Calculated properties

Within r2SCAN, BaMgPtAg (R3m) is found to have a modulus of the magnesium nuclear quadrupole coupling e²Qq/h of 13.3 MHz, a highest nuclear quadrupole resonance frequency of magnesium of 3.99 MHz, an electric field gradient Vzz at Ag of 9.05 ×10²¹ V/m² and an EFG asymmetry parameter η at the Ag site of 0.00.
Within r2SCAN+rVV10, rhombohedral Y8Ge3SbTe4 (R-3m, #166) is found to have a modulus of the antimony nuclear quadrupole coupling e²Qq/h of 19.8 MHz and a highest nuclear quadrupole resonance frequency of antimony of 5.93 MHz.
BaSr2Zn6 (P6/mmm) was studied in r2SCAN, where its modulus of the strontium nuclear quadrupole coupling e²Qq/h equals 16.4 MHz, its highest nuclear quadrupole resonance frequency of strontium equals 2.74 MHz, its electric field gradient Vzz at Zn equals 6.77 ×10²¹ V/m², its EFG asymmetry parameter η at the Zn site equals 0.05, its modulus of the zinc nuclear quadrupole coupling e²Qq/h equals 20.0 MHz and its highest nuclear quadrupole resonance frequency of zinc equals 5.99 MHz.
orthorhombic BaMg2MnSe4 (Cmcm, #63) was studied in r2SCAN+rVV10, where its modulus of the magnesium nuclear quadrupole coupling e²Qq/h equals 2.08 MHz, its highest nuclear quadrupole resonance frequency of magnesium equals 0.615 MHz, its electric field gradient Vzz at Mn equals 0.176 ×10²¹ V/m², its EFG asymmetry parameter η at the Mn site equals 0.60, its modulus of the manganese nuclear quadrupole coupling e²Qq/h equals 1.41 MHz and its highest nuclear quadrupole resonance frequency of manganese equals 0.397 MHz.